DFT results

[r²SCAN+rVV10] C9H11BO4 in P-1: theoretical direct gap E_g^dir = 3.92 eV
[HSE] LaSbN₂ in #9: theoretical direct gap E_g^dir = 1.86 eV, theoretical energy gap including spin-orbit interaction = 1.63 eV